Formula, Symmetry, System, Functional, Remark, Result
AlPd₅Mn₂, "Pbam, no. 55", -, r²SCAN, -, energy above hull (E_hull) 0.0 meV atom⁻¹; cohesive energy 4.45 eV per atom; electronic DOS g(EF) 0.23 per eV per atom; Sommerfeld constant without mass enhancement 4.32 mJ/(mol K²); mass density 9.47 g/cm^3
CrAsS₃, "Pnma, no. 62", -, r2SCAN+rVV10, -, molar heat capacity at constant volume at 50 K 22.5 J/(mol K); molar heat capacity at constant volume at 100 K 57.0 J/(mol K); molar heat capacity at constant volume at 200 K 97.0 J/(mol K); molar heat capacity at constant volume at 298 K 110.5 J/(mol K); molar heat capacity at constant volume at 600 K 121.0 J/(mol K); molar heat capacity at constant volume at 1000 K 123.5 J/(mol K)
CoCu₃, "R3̄m, no. 166", -, PBEsol+DMFT, -, Sommerfeld coefficient γ 11.268 mJ/(mol K²)
Ni₃Mo, "Pm3̄n, no. 223", -, PBEsol+DMFT, -, Sommerfeld coefficient γ 2.924 mJ/(mol K²)
rhombohedral Co₇La₂, -, -, r²SCAN, -, energy above hull (E_hull) 91 meV atom⁻¹; cohesive energy 4.49 eV per atom; electronic DOS g(EF) 0.90 per eV per atom; Sommerfeld constant without mass enhancement 18.99 mJ/(mol K²); mass density 8.25 g/cm^3
PdPS, "Pbcn, no. 60", -, r2SCAN+rVV10, -, molar heat capacity at constant volume at 50 K 12.3 J/(mol K); molar heat capacity at constant volume at 100 K 30.9 J/(mol K); molar heat capacity at constant volume at 200 K 54.0 J/(mol K); molar heat capacity at constant volume at 298 K 63.6 J/(mol K); molar heat capacity at constant volume at 600 K 71.7 J/(mol K); molar heat capacity at constant volume at 1000 K 73.8 J/(mol K)
amorphous Fe78B12W10, -, -, r²SCAN, a learned potential made the glass, phonon entropy Sph (T = 300 K) 3.30 k_B per atom; zero-point vibrational energy (ZPVE) 43.5 meV atom⁻¹
FeNiLaCaO₆, "Pc, no. 7", -, r2SCAN+U, -, vibrational contribution to the entropy at 50 K 10 J/(mol K); vibrational contribution to the entropy at 100 K 45 J/(mol K); vibrational contribution to the entropy at 200 K 130 J/(mol K); vibrational contribution to the entropy at 298 K 204 J/(mol K); vibrational contribution to the entropy at 600 K 359 J/(mol K); vibrational contribution to the entropy at 1000 K 482 J/(mol K)
TcPt3O6, Cmmm, -, PBEsol+DMFT, -, Sommerfeld coefficient γ 7.82 mJ/(mol K²)
Mo₂HoKO₈, "Pbcn, no. 60", -, r²SCAN, -, molar heat capacity at constant volume at 50 K 53 J/(mol K); molar heat capacity at constant volume at 100 K 116 J/(mol K); molar heat capacity at constant volume at 200 K 188 J/(mol K); molar heat capacity at constant volume at 298 K 227 J/(mol K); molar heat capacity at constant volume at 600 K 274 J/(mol K); molar heat capacity at constant volume at 1000 K 289 J/(mol K)
ordered Sn₀.₅Ge₀.₅O₂, "I4₁md, no. 109", -, r²SCAN, -, vibrational contribution to the entropy at 50 K 1.8 J/(mol K); vibrational contribution to the entropy at 100 K 9.3 J/(mol K); vibrational contribution to the entropy at 200 K 29.4 J/(mol K); vibrational contribution to the entropy at 298 K 48.3 J/(mol K); vibrational contribution to the entropy at 600 K 91.2 J/(mol K); vibrational contribution to the entropy at 1000 K 127.2 J/(mol K)
Sc3Al4, Immm, -, r²SCAN, -, energy above hull (E_hull) 35 meV atom⁻¹; cohesive energy 4.24 eV per atom; electronic DOS g(EF) 0.51 per eV per atom; Sommerfeld constant without mass enhancement 8.47 mJ/(mol K²); mass density 2.99 g/cm^3
Pt₂Ni₇Ca₃, "R3̄m, no. 166", -, r²SCAN, -, energy above hull (E_hull) 118 meV atom⁻¹; cohesive energy 4.44 eV per atom; electronic DOS g(EF) 0.61 per eV per atom; Sommerfeld constant without mass enhancement 17.2 mJ/(mol K²); mass density 8.40 g/cm^3; heat of formation with spin-orbit effects included -0.256 eV per atom
MgZn2N2, P-3m1, -, "r2SCAN, harmonic, at constant volume", -, "molar heat capacity at constant volume at 298 K (harmonic, r²SCAN) 102.0 J/(mol K)"
(110)-oriented WNbO₄ surface, "I4₁md, no. 109", film thickness 4.9 Å, PBEsol+DMFT, -, Sommerfeld coefficient γ 2.448 mJ/(mol K²)
ZrY₂CaO₆, "R3, no. 146", -, r²SCAN, -, molar heat capacity at constant volume at 50 K 24 J/(mol K); molar heat capacity at constant volume at 100 K 79 J/(mol K); molar heat capacity at constant volume at 200 K 161 J/(mol K); molar heat capacity at constant volume at 298 K 200 J/(mol K); molar heat capacity at constant volume at 600 K 235 J/(mol K); molar heat capacity at constant volume at 1000 K 244 J/(mol K)